Crystal & Space group & Functional & E above hull [meV/atom] & E_coh [eV atom⁻¹] & DOS at E_F [per eV per atom] & Bare electronic specific heat coefficient γ [mJ/(mol K²)] & Calculated density [g/cm³] & SOC-corrected formation energy [eV atom⁻¹] \\
\hline
Au6Ba5 & Cmmm, #65 & r²SCAN & 3 & 3.59 & 0.60 & 15.6 & 8.67 & -0.782 \\